At the r2SCAN+rVV10 level, C2H2BrN3Zn in P2_1/c shows a number of 3d electrons per zinc atom in filled states of 10, a VBM-referenced center of mass of the occupied Zn 3d partial DOS of -4.87 eV, a number of 2p electrons per carbon atom in filled states of 2.5, a VBM-referenced center of mass of the occupied C 2p partial DOS of -5.31 eV, a number of 2p electrons per nitrogen atom in filled states of 3.7 and a VBM-referenced center of mass of the occupied N 2p partial DOS of -4.61 eV.
According to r2SCAN+rVV10, Tl2SnSb2Se6 in P-3 has a density of 6.29 g cm⁻³, an E_hull (compound itself excluded from the hull) of 18 meV per atom and an atomisation energy per atom of 3.09 eV per atom.
At the DFT-r2SCAN level, Th3NH5 in C2/c shows a volume of 14.2 A^3/atom.
According to r2SCAN + spin-orbit coupling, YPSe4 in P-1 has a S_undoped(900 K) with DOS scattering of -651 μV/K.
At the DFT-r2SCAN level, the RbPbIO6(10-12) surface in P6_322 (O termination above O and 2 O, from the bulk band edges) shows a surface IP of 7.62 eV.
At the DFT-r2SCAN level, Ba7Pd(BO3)6 in R-3 shows a distance to the convex hull of 0.0 meV per atom, an atomisation energy per atom of 6.11 eV per atom and a density of 5.02 g cm⁻³.
At the DFT-r2SCAN level, NbCuSi2 in P4/nmm shows a superconducting T_c for a Coulomb pseudopotential of 0.10 of 0.00 K and a superconducting T_c for a Coulomb pseudopotential of 0.16 of 0.00 K.
At the r2SCAN with HSE06 band edges level, a Mo_Zr center in ferroelectric orthorhombic ZrO2 shows a number of unpaired electrons (q = -4) of 0.00.